YSc5N6 (space group C2/m), interstitial N / r2SCAN with HSE06 band edges (remark: further charges may be stable) / trap depth E_c − E_t (+/2+): 0.88 eV / trap level E_t − E_v (-/+): 0.45 eV / trap depth E_c − E_t (-/+): 0.50 eV